DFT results

rhombohedral ZnAlAsS (space group R3m, No. 160), antisite arsenic on the sulfur sublattice (AsS), in the growth limit that most favours this defect by r2SCAN with HSE06 band edges (remark: further charges may be stable) → formation energy with Fermi level at valence band top (charge +1) 1.65 eV, formation energy with Fermi level at valence band top (charge 0) 0.84 eV, formation energy with Fermi level at valence band top (charge -1) 1.15 eV
tetragonal BiAl2Se4 (space group P4/nnc, No. 126), missing selenium atom (VSe), in the growth limit that most favours this defect by r2SCAN+rVV10 with HSE06 band edges → formation energy with Fermi level at valence band top (charge -4) 11.96 eV
tetragonal CuAlGeS4 (space group I-4, No. 82), chromium substituting for copper (CrCu), in the growth limit that most favours this defect by r2SCAN with HSE06 band edges (remark: further charges may be stable) → formation energy with Fermi level at valence band top (charge +1) 0.34 eV, formation energy with Fermi level at valence band top (charge 0) 1.73 eV, formation energy with Fermi level at valence band top (charge -1) 4.52 eV
monoclinic BeAs2 (space group C2/c, No. 15), germanium substituting for arsenic (GeAs), 8f position, fractional coordinates 0.24, 0.31, 0.25, synthesis conditions most favouring the defect by r2SCAN with HSE06 band edges → formation energy with Fermi level at valence band top (charge 0) 1.23 eV, formation energy with Fermi level at valence band top (charge -1) 1.26 eV
rhombohedral Ca4NiO6 (space group R-3c, No. 167), hydrogen interstitial (H_i), Δμ from equilibrium with the host's decomposition products by r2SCAN with HSE06 band edges → formation energy with Fermi level at valence band top (charge +1) -0.83 eV, formation energy with Fermi level at valence band top (charge 0) 0.93 eV
3C-SiC (space group F-43m), interstitial Al, in the growth that favours it most by r2SCAN with HSE06 band edges (remark: further charges may be stable) → formation energy with Fermi level at valence band top (charge +3) 1.03 eV, formation energy with Fermi level at valence band top (charge +2) 2.72 eV
tetragonal MgGa2SiN4 (space group I-42m, No. 121), antisite gallium on the magnesium sublattice (GaMg), in the growth limit that most favours this defect by r2SCAN with HSE06 band edges → formation energy with Fermi level at valence band top (charge +1) -2.75 eV, formation energy with Fermi level at valence band top (charge 0) 1.40 eV
monoclinic MgZn2(AsO4)2 (space group P21/c, No. 14), missing zinc atom (VZn), in the growth limit that most favours this defect by r2SCAN with HSE06 band edges (remark: further charges may be stable) → formation energy with Fermi level at valence band top (charge +2) 2.18 eV, formation energy with Fermi level at valence band top (charge +1) 3.10 eV, formation energy with Fermi level at valence band top (charge 0) 4.13 eV, formation energy with Fermi level at valence band top (charge -1) 5.39 eV, formation energy with Fermi level at valence band top (charge -2) 7.72 eV
Y4GeO8 (space group Pnma), Ge vacancy, in the growth that favours it most by r2SCAN with HSE06 band edges → formation energy with Fermi level at valence band top (charge -4) 12.31 eV
CuAu-I GaAlAs2, hydrogen interstitial (H_i), in the growth limit that most favours this defect by r2SCAN with HSE06 band edges → formation energy with Fermi level at valence band top (charge +1) 1.35 eV, formation energy with Fermi level at valence band top (charge -1) 2.97 eV
stannite-type Cu2ZnSiTe4, missing tellurium atom (VTe), in the growth limit that most favours this defect by r2SCAN+rVV10 with HSE06 band edges (remark: further charges may be stable) → formation energy with Fermi level at valence band top (charge 0) 2.51 eV, formation energy with Fermi level at valence band top (charge -2) 4.08 eV, formation energy with Fermi level at valence band top (charge -3) 5.56 eV, formation energy with Fermi level at valence band top (charge -4) 6.95 eV
orthorhombic Mg2GeO4 (space group Imma, No. 74), nitrogen substituting for oxygen (NO), 8i site at (0.22, 0.25, 0.0), under the growth conditions most favorable for the defect by r2SCAN with HSE06 band edges (remark: further charges may be stable) → formation energy with Fermi level at valence band top (charge 0) 3.09 eV, formation energy with Fermi level at valence band top (charge -1) 5.75 eV
monoclinic NaVO2F2 (space group P21, No. 4), hydrogen interstitial (H_i), in the growth limit that most favours this defect by r2SCAN with HSE06 band edges (remark: further charges may be stable) → formation energy with Fermi level at valence band top (charge +1) -2.53 eV
monoclinic La2AgP2O (space group C2/m, No. 12), missing phosphorus atom (VP), 4i site at (0.45, 0, 0.55), under the growth conditions most favorable for the defect by r2SCAN with HSE06 band edges → formation energy with Fermi level at valence band top (charge +1) 1.11 eV, formation energy with Fermi level at valence band top (charge 0) 1.68 eV
monoclinic Cu3Ga3Te4Se2 (space group C2, No. 5), nitrogen substituting for tellurium (NTe), 4c position, (x, y, z) = (0.08, 0.25, 0.56), growth chemical potentials minimizing the defect's E_form by r2SCAN+rVV10 with HSE06 band edges → formation energy with Fermi level at valence band top (charge 0) 2.43 eV, formation energy with Fermi level at valence band top (charge -1) 2.46 eV
RbNa2BO3 (space group Pmmn), Na on Rb's site, in the growth that favours it most by r2SCAN with HSE06 band edges → formation energy with Fermi level at valence band top (charge 0) 0.31 eV, formation energy with Fermi level at valence band top (charge -1) 5.18 eV